formula; symmetry; method; remark; result
CdS; R3m; r2SCAN + spin-orbit coupling; -; S_undoped(900 K) with DOS scattering -890 μV K⁻¹
SrAg₂O₂; I4₁/amd; r2SCAN + spin-orbit coupling; -; S_undoped(900 K) with DOS scattering -973 μV K⁻¹
Sn₃S₄; R3̄m; r2SCAN + spin-orbit coupling; The undoped crystal's own electrons and holes change the coefficient by 10 μV/K or more up to 10²¹ per cm³ at 300 K, up to 10²¹ at 600 K and up to 10²¹ at 900 K, and the second set's often at heavier doping and lower temperature too. Those values hang on the overlap, and on giving electrons and holes the same relaxation time. r2SCAN can close a real gap. HSE06 gives these bands no gap; "S_undoped(300 K) with DOS scattering -4 μV K⁻¹; S_undoped(600 K) with DOS scattering 8 μV K⁻¹; S_undoped(900 K) with DOS scattering 17 μV K⁻¹"
PdSb2S4; P21/c; r2SCAN + spin-orbit coupling; The undoped crystal's own electrons and holes change the coefficient by 10 μV/K or more up to 10¹⁹ per cm³ at 900 K, and the second set's often at heavier doping and lower temperature too. Those values hang on the gap, and on giving electrons and holes the same relaxation time. r2SCAN usually makes a gap too narrow. HSE06 gives these bands a gap of 1.40 eV; "S_undoped(600 K) with DOS scattering 610 μV K⁻¹; S_undoped(900 K) with DOS scattering 417 μV K⁻¹"
Ba₂HfSe₂S₂; I4/mmm; r2SCAN + spin-orbit coupling; The undoped crystal's own electrons and holes change the coefficient by 10 μV/K or more up to 10¹⁹ per cm³ at 900 K, and the second set's often at heavier doping and lower temperature too. Those values hang on the gap, and on giving electrons and holes the same relaxation time. r2SCAN usually makes a gap too narrow. HSE06 gives these bands a gap of 1.27 eV; "S_undoped(600 K) with DOS scattering -699 μV K⁻¹; S_undoped(900 K) with DOS scattering -532 μV K⁻¹"
Cu2CdGeS4; I-42m; r2SCAN + spin-orbit coupling; The undoped crystal's own electrons and holes change the coefficient by 10 μV/K or more up to 10¹⁹ per cm³ at 900 K, and the second set's often at heavier doping and lower temperature too. Those values hang on the gap, and on giving electrons and holes the same relaxation time. r2SCAN usually makes a gap too narrow. HSE06 gives these bands a gap of 1.60 eV; "S_undoped(600 K) with DOS scattering -598 μV K⁻¹; S_undoped(900 K) with DOS scattering -382 μV K⁻¹"
Sb₂Te₂S; R3̄m; HSE06 + spin-orbit coupling; -; "S_undoped(600 K) with DOS scattering -62 μV K⁻¹; S_undoped(900 K) with DOS scattering -58 μV K⁻¹"
ScCu₄In; F4̄3m; r2SCAN + spin-orbit coupling; The undoped crystal's own electrons and holes change the coefficient by 10 μV/K or more up to 10²¹ per cm³ at 300 K, up to 10²¹ at 600 K and up to 10²¹ at 900 K, and the second set's often at heavier doping and lower temperature too. Those values hang on the overlap, and on giving electrons and holes the same relaxation time. r2SCAN can close a real gap. HSE06 gives these bands no gap; "S_undoped(300 K) with DOS scattering -82 μV K⁻¹; S_undoped(600 K) with DOS scattering -75 μV K⁻¹; S_undoped(900 K) with DOS scattering -52 μV K⁻¹"
Ba2WS5; I4mm; r2SCAN + spin-orbit coupling; The undoped crystal's own electrons and holes change the coefficient by 10 μV/K or more up to 10¹⁸ per cm³ at 600 K and up to 10¹⁹ at 900 K, and the second set's often at heavier doping and lower temperature too. Those values hang on the gap, and on giving electrons and holes the same relaxation time. r2SCAN usually makes a gap too narrow. HSE06 gives these bands a gap of 1.20 eV; "S_undoped(600 K) with DOS scattering 6 μV K⁻¹; S_undoped(900 K) with DOS scattering -26 μV K⁻¹"
HfP₂; Pnma; r2SCAN + spin-orbit coupling; The undoped crystal's own electrons and holes change the coefficient by 10 μV/K or more up to 10²¹ per cm³ at 300 K, up to 10²¹ at 600 K and up to 10²¹ at 900 K, and the second set's often at heavier doping and lower temperature too. Those values, of which some even have their sign reversed, hang on the overlap, and on giving electrons and holes the same relaxation time. r2SCAN can close a real gap. HSE06 gives these bands no gap; "S_undoped(300 K) with DOS scattering 9 μV K⁻¹; S_undoped(600 K) with DOS scattering 11 μV K⁻¹; S_undoped(900 K) with DOS scattering 17 μV K⁻¹"
BiScS₃; R3c; r2SCAN + spin-orbit coupling; The undoped crystal's own electrons and holes change the coefficient by 10 μV/K or more up to 10¹⁸ per cm³ at 900 K, and the second set's often at heavier doping and lower temperature too. Those values hang on the gap, and on giving electrons and holes the same relaxation time. r2SCAN usually makes a gap too narrow. HSE06 gives these bands a gap of 1.61 eV; "S_undoped(600 K) with DOS scattering -299 μV K⁻¹; S_undoped(900 K) with DOS scattering -117 μV K⁻¹"
YSc₅N₆; C2/m; r2SCAN + spin-orbit coupling; The undoped crystal's own electrons and holes change the coefficient by 10 μV/K or more up to 10¹⁹ per cm³ at 600 K and up to 10²⁰ at 900 K, and the second set's often at heavier doping and lower temperature too. Those values, of which some even have their sign reversed, hang on the gap, and on giving electrons and holes the same relaxation time. r2SCAN usually makes a gap too narrow. HSE06 gives these bands a gap of 0.94 eV; "S_undoped(300 K) with DOS scattering -352 μV K⁻¹; S_undoped(600 K) with DOS scattering -216 μV K⁻¹; S_undoped(900 K) with DOS scattering -165 μV K⁻¹"
half-Heusler HfIrBi; F4̄3m; r2SCAN + spin-orbit coupling; The undoped crystal's own electrons and holes change the coefficient by 10 μV/K or more up to 10¹⁹ per cm³ at 300 K, up to 10²⁰ at 600 K and up to 10²⁰ at 900 K, and the second set's often at heavier doping and lower temperature too. Those values, of which some even have their sign reversed, hang on the gap, and on giving electrons and holes the same relaxation time. HSE06 gives these bands no gap; "S_undoped(300 K) with DOS scattering -83 μV K⁻¹; S_undoped(600 K) with DOS scattering -75 μV K⁻¹; S_undoped(900 K) with DOS scattering -69 μV K⁻¹"
Ba₃CrN₃; P6₃/m; r2SCAN + spin-orbit coupling; The undoped crystal's own electrons and holes change the coefficient by 10 μV/K or more up to 10²⁰ per cm³ at 300 K, up to 10²¹ at 600 K and up to 10²¹ at 900 K, and the second set's often at heavier doping and lower temperature too. Those values, of which some even have their sign reversed, hang on the overlap, and on giving electrons and holes the same relaxation time. r2SCAN can close a real gap. HSE06 gives these bands no gap; "S_undoped(300 K) with DOS scattering -19 μV K⁻¹; S_undoped(600 K) with DOS scattering -38 μV K⁻¹; S_undoped(900 K) with DOS scattering -51 μV K⁻¹"
SrMgSn; Pnma; HSE06 + spin-orbit coupling; -; "S_undoped(300 K) with DOS scattering 41 μV K⁻¹; S_undoped(600 K) with DOS scattering 23 μV K⁻¹; S_undoped(900 K) with DOS scattering 20 μV K⁻¹"
ordered Ba₀.₅Sr₀.₂₅Ca₀.₂₅Te; P2/m; HSE06 + spin-orbit coupling; -; S_undoped(900 K) with DOS scattering -178 μV K⁻¹
Ca₄AsNSe; I4mm; HSE06 + spin-orbit coupling; -; S_undoped(900 K) with DOS scattering -660 μV K⁻¹
LiLaGe₂; Pnma; r2SCAN + spin-orbit coupling; The undoped crystal's own electrons and holes change the coefficient by 10 μV/K or more up to 10²¹ per cm³ at 300 K, up to 10²¹ at 600 K and up to 10²¹ at 900 K, and the second set's often at heavier doping and lower temperature too. Those values, of which some even have their sign reversed, hang on the overlap, and on giving electrons and holes the same relaxation time. r2SCAN can close a real gap. HSE06 gives these bands no gap; "S_undoped(300 K) with DOS scattering 1 μV K⁻¹; S_undoped(600 K) with DOS scattering -9 μV K⁻¹; S_undoped(900 K) with DOS scattering -11 μV K⁻¹"
MoNiP₂; P6₃/mmc; r2SCAN + spin-orbit coupling; The undoped crystal's own electrons and holes change the coefficient by 10 μV/K or more up to 10²¹ per cm³ at 300 K, up to 10²¹ at 600 K and up to 10²¹ at 900 K, and the second set's often at heavier doping and lower temperature too. Those values, of which some even have their sign reversed, hang on the overlap, and on giving electrons and holes the same relaxation time. r2SCAN can close a real gap. HSE06 gives these bands no gap; "S_undoped(600 K) with DOS scattering 13 μV K⁻¹; S_undoped(900 K) with DOS scattering 15 μV K⁻¹"
PbSe; Cmcm; HSE06 + spin-orbit coupling; -; "S_undoped(600 K) with DOS scattering 14 μV K⁻¹; S_undoped(900 K) with DOS scattering -1 μV K⁻¹"
HoTe₃; Cmcm; r2SCAN + spin-orbit coupling; The undoped crystal's own electrons and holes change the coefficient by 10 μV/K or more up to 10²¹ per cm³ at 300 K, up to 10²¹ at 600 K and up to 10²¹ at 900 K, and the second set's often at heavier doping and lower temperature too. Those values, of which some even have their sign reversed, hang on the overlap, and on giving electrons and holes the same relaxation time. r2SCAN can close a real gap; "S_undoped(300 K) with DOS scattering -15 μV K⁻¹; S_undoped(600 K) with DOS scattering -27 μV K⁻¹; S_undoped(900 K) with DOS scattering -35 μV K⁻¹"
AgAl₅Te₈; P4̄2m; r2SCAN + spin-orbit coupling; The undoped crystal's own electrons and holes change the coefficient by 10 μV/K or more up to 10¹⁸ per cm³ at 900 K, and the second set's often at heavier doping and lower temperature too. Those values hang on the gap, and on giving electrons and holes the same relaxation time. r2SCAN usually makes a gap too narrow. HSE06 gives these bands a gap of 1.63 eV; S_undoped(900 K) with DOS scattering -394 μV K⁻¹
ordered Cd₀.₈₇₅Zn₀.₁₂₅Te; F4̄3m; r2SCAN + spin-orbit coupling; The undoped crystal's own electrons and holes change the coefficient by 10 μV/K or more up to 10¹⁸ per cm³ at 900 K, and the second set's often at heavier doping and lower temperature too. Those values hang on the gap, and on giving electrons and holes the same relaxation time. r2SCAN usually makes a gap too narrow. HSE06 gives these bands a gap of 1.32 eV; "S_undoped(600 K) with DOS scattering -807 μV K⁻¹; S_undoped(900 K) with DOS scattering -535 μV K⁻¹"
IrSb₃; Im3̄; r2SCAN + spin-orbit coupling; The undoped crystal's own electrons and holes change the coefficient by 10 μV/K or more up to 10¹⁸ per cm³ at 600 K and up to 10¹⁸ at 900 K, and the second set's often at heavier doping and lower temperature too. Those values hang on the gap, and on giving electrons and holes the same relaxation time. HSE06 gives these bands a gap of 0.70 eV; "S_undoped(300 K) with DOS scattering 598 μV K⁻¹; S_undoped(600 K) with DOS scattering 307 μV K⁻¹; S_undoped(900 K) with DOS scattering 196 μV K⁻¹"
ThSiS; I4/mmm; HSE06 + spin-orbit coupling; -; "S_undoped(600 K) with DOS scattering 37 μV K⁻¹; S_undoped(900 K) with DOS scattering 41 μV K⁻¹"
ZnPt3O6; Cmmm; r2SCAN + spin-orbit coupling; The undoped crystal's own electrons and holes change the coefficient by 10 μV/K or more up to 10¹⁹ per cm³ at 600 K and up to 10²⁰ at 900 K, and the second set's often at heavier doping and lower temperature too. Those values hang on the gap, and on giving electrons and holes the same relaxation time. r2SCAN usually makes a gap too narrow. HSE06 gives these bands a gap of 1.12 eV; "S_undoped(300 K) with DOS scattering 171 μV K⁻¹; S_undoped(600 K) with DOS scattering 444 μV K⁻¹; S_undoped(900 K) with DOS scattering 367 μV K⁻¹"
ordered Ba₃As₀.₅P₁.₅; R3; r2SCAN + spin-orbit coupling; The undoped crystal's own electrons and holes change the coefficient by 10 μV/K or more up to 10¹⁸ per cm³ at 900 K, and the second set's often at heavier doping and lower temperature too. Those values hang on the gap, and on giving electrons and holes the same relaxation time. r2SCAN usually makes a gap too narrow. HSE06 gives these bands a gap of 1.43 eV; S_undoped(900 K) with DOS scattering -587 μV K⁻¹
Ag₂HgGeSe₃S; Cm; HSE06 + spin-orbit coupling; -; "S_undoped(600 K) with DOS scattering -694 μV K⁻¹; S_undoped(900 K) with DOS scattering -455 μV K⁻¹"
Ca₂Zn₂P₃; C2/m; HSE06 + spin-orbit coupling; -; "S_undoped(600 K) with DOS scattering 125 μV K⁻¹; S_undoped(900 K) with DOS scattering 94 μV K⁻¹"
Sr2Zn2O2TeSe; P3m1; HSE06 + spin-orbit coupling; -; S_undoped(900 K) with DOS scattering -586 μV K⁻¹
orthorhombic Sr₂Ge; -; r2SCAN + spin-orbit coupling; The undoped crystal's own electrons and holes change the coefficient by 10 μV/K or more up to 10¹⁸ per cm³ at 600 K and up to 10¹⁹ at 900 K, and the second set's often at heavier doping and lower temperature too. Those values, of which some even have their sign reversed, hang on the gap, and on giving electrons and holes the same relaxation time. r2SCAN usually makes a gap too narrow; "S_undoped(600 K) with DOS scattering -560 μV K⁻¹; S_undoped(900 K) with DOS scattering -375 μV K⁻¹"
HoAuSn; F4̄3m; r2SCAN + spin-orbit coupling; The undoped crystal's own electrons and holes change the coefficient by 10 μV/K or more up to 10²⁰ per cm³ at 300 K, up to 10²⁰ at 600 K and up to 10²⁰ at 900 K, and the second set's often at heavier doping and lower temperature too. Those values, of which some even have their sign reversed, hang on the overlap, and on giving electrons and holes the same relaxation time. r2SCAN can close a real gap. In the DFT code and without spin-orbit coupling, HSE06 gives these bands a gap of 0.21 eV; "S_undoped(300 K) with DOS scattering 38 μV K⁻¹; S_undoped(600 K) with DOS scattering 28 μV K⁻¹; S_undoped(900 K) with DOS scattering 17 μV K⁻¹"